Simulation summary

[PBE] NbBiHTe in #160: unit cell volume (hexagonal axes) = 264.6 Å³, number of atoms in the cell = 12
[PBE+D3(BJ)] Sn2S3Se in #8: volume of the unit cell = 280.3 Å³, number of formula units Z = 2
[r²SCAN] FeTiAs in #189: volume of the conventional unit cell (9 atoms) = 125.2 Å³
[r2SCAN+D3(BJ)] Ti3SSe5 in #8: cell volume (Z = 2) = 384.8 Å³, volume per atom = 21.38 Å³
[r²SCAN] AgLaOS in #156: volume of the unit cell (Z = 1) = 88.31 Å³, volume per atom = 22.08 Å³
[r²SCAN] ZnSrOSe in #36: unit-cell volume (16 atoms) = 336.2 Å³
[PBEsol] zinc-blende BP in #216: unit cell volume (8 atoms) = 92.80 Å³
[PBEsol] CuSr in #194: unit cell volume = 238.1 Å³, number of atoms in the cell = 8
[r2SCAN+U] Sr4Bi4Mn2Nb4O23 in C2/m: cell volume = 990.9 Å³, number of atoms in the cell = 74, volume per atom = 13.39 Å³
[r²SCAN] Pt2KB2 in #139: cell volume V = 187.3 Å³, number of atoms in the cell = 10
[HISS+SOC] Sc2PBi in #194: unit-cell volume (Z = 2) = 179.6 Å³
[r2SCAN+SOC] Al3ZnIn2 in P4/mmm: cell volume V = 115.0 Å³, number of formula units Z = 1
[r²SCAN] Al2GaIn2P5 in #119: volume of the conventional unit cell = 448.8 Å³, number of atoms in the cell = 20
[optB88-vdW] Zn2HgCdS4 in #156: unit cell volume = 187.3 Å³, number of formula units Z = 1
[r²SCAN] ZnY2GeO6 in #88: conventional cell volume (160 atoms) = 1998 Å³
[revPBE+D3(BJ)] MgGeN2 in #160: unit cell volume (hexagonal axes) = 145.8 Å³, number of formula units Z = 3
[PET-OMat-S (machine-learned potential)] CeCs2Br6 in #164: conventional cell volume (9 atoms) = 369.4 Å³, volume per atom = 41.04 Å³
[r2SCAN+D3(BJ)-ATM] Sr6Te5Se in C2/m: unit cell volume (24 atoms) = 862.6 Å³, volume per atom = 35.94 Å³
[r2SCAN+U] CoZnPb2O6 in #146: unit cell volume (hexagonal axes, 30 atoms) = 366.0 Å³
[r²SCAN] Ir2PtCuCo2Si6 in #6 (remark: doubtful: the cells may differ in a second way, such as a distortion that only some of them made, so their differences needn't come from the stated change): unit cell volume (12 atoms) = 168.8 Å³
[PBEsol] SnGe2W3O15 in #8: volume of the conventional unit cell = 495.4 Å³, number of formula units Z = 2, volume per atom = 11.80 Å³
[PBEsol] SnZrTe4 in #82: volume of the unit cell (12 atoms) = 432.2 Å³
[PET-OMat-S (machine-learned potential)] ZnHgCdTe3 in #8: cell volume = 409.2 Å³, number of formula units Z = 2
[r2SCAN+U] Ca2FeReO6 in P21/c: cell volume (20 atoms) = 233.2 Å³
[r2SCAN+rVV10] In4CdLi4Se5S4 in #2: volume of the unit cell = 882.7 Å³, number of formula units Z = 2, volume per atom = 24.52 Å³
[HISS] GaAuHf4 in #97: volume of the unit cell (Z = 2) = 243.4 Å³, volume per atom = 20.28 Å³
[r2SCAN-L] BeMgSi2As2P2 in #5: cell volume (Z = 2) = 317.3 Å³, volume per atom = 19.83 Å³
[r2SCAN+rVV10] Bi2O6S in #15: cell volume V (Z = 4) = 464.8 Å³, volume per atom = 12.91 Å³
[r²SCAN] Rh3HfB in #221: cell volume (Z = 1) = 68.75 Å³
[r²SCAN] AlZn3Ni3 in #166: unit cell volume (hexagonal axes, 21 atoms) = 270.9 Å³
[PET-OMAD-S (machine-learned potential)] Zn5Mg3Ge4 in #215: cell volume (12 atoms) = 224.3 Å³
[PBEsol] wurtzite-derived Mg2SbN3: unit cell volume (24 atoms) = 325.5 Å³, volume per atom = 13.56 Å³